Computed values

crystal	symmetry	functional	result
LaRh2Si	Cmcm	r²SCAN	ΔE_hull 0.0 meV per atom; cohesive energy 5.94 eV/atom; DOS at E_F 0.40 per eV per atom; unrenormalised electronic heat capacity coefficient 3.80 mJ/(mol K²); mass density 8.22 g/cm^3
RhNiV₆	Pm3̄	r²SCAN	ΔE_hull 8 meV per atom; cohesive energy 5.03 eV/atom; DOS at E_F 0.93 per eV per atom; unrenormalised electronic heat capacity coefficient 17.60 mJ/(mol K²); mass density 7.50 g/cm^3
CoMn₂V₃	P4/mmm	PBEsol+DMFT	Sommerfeld parameter γ 37.140 mJ/(mol K²)
Ta4NbMo	C2/m	r²SCAN	ΔE_hull 13 meV per atom; cohesive energy 7.39 eV/atom; DOS at E_F 1.08 per eV per atom; unrenormalised electronic heat capacity coefficient 15.36 mJ/(mol K²); mass density 14.39 g/cm^3; formation energy per atom including spin-orbit coupling -0.077 eV/atom
ZnNiLa	C2/m	r²SCAN	ΔE_hull 0.0 meV per atom; cohesive energy 3.73 eV/atom; DOS at E_F 0.64 per eV per atom; unrenormalised electronic heat capacity coefficient 4.53 mJ/(mol K²); mass density 7.15 g/cm^3
VCsI₃	P6₃/mmc	r²SCAN+U+rVV10	vib. entropy (50 K) 63.5 J/(mol K); vib. entropy (100 K) 128.0 J/(mol K); vib. entropy (200 K) 206.5 J/(mol K); vib. entropy (298 K) 254.5 J/(mol K); vib. entropy (600 K) 341.0 J/(mol K); vib. entropy (1000 K) 404.5 J/(mol K)
GaCu₅	P6̄2m	r²SCAN	ΔE_hull 0.0 meV per atom; cohesive energy 3.79 eV/atom; DOS at E_F 0.27 per eV per atom; unrenormalised electronic heat capacity coefficient 3.78 mJ/(mol K²); mass density 9.03 g/cm^3
Bi₂MgSrBa	Cmc2₁	r²SCAN+rVV10	vib. entropy (50 K) 48.0 J/(mol K); vib. entropy (100 K) 108.0 J/(mol K); vib. entropy (200 K) 185.0 J/(mol K); vib. entropy (298 K) 233.0 J/(mol K); vib. entropy (600 K) 318.5 J/(mol K); vib. entropy (1000 K) 382.0 J/(mol K)
NdOCl	P4/nmm	r²SCAN	heat capacity C_v at 50 K 16.5 J/(mol K); heat capacity C_v at 100 K 37.5 J/(mol K); heat capacity C_v at 200 K 57.3 J/(mol K); heat capacity C_v at 298 K 65.4 J/(mol K); heat capacity C_v at 600 K 72.0 J/(mol K); heat capacity C_v at 1000 K 73.8 J/(mol K)
Al₂Fe₃Ge	P3̄m1	PBEsol+DMFT	Sommerfeld parameter γ 23.856 mJ/(mol K²)
Ba2CaAu2	P4/mbm	r²SCAN	ΔE_hull 32 meV per atom; cohesive energy 3.26 eV/atom; DOS at E_F 0.73 per eV per atom; unrenormalised electronic heat capacity coefficient 8.55 mJ/(mol K²); mass density 6.84 g/cm^3; formation energy per atom including spin-orbit coupling -0.660 eV/atom
Al₃Si	Pm3̄m	r²SCAN+rVV10, quasi-harmonic to first order, at constant pressure, with the electrons' part, if any	heat capacity at constant pressure at 300 K (r2SCAN) 96.8 J/(mol K)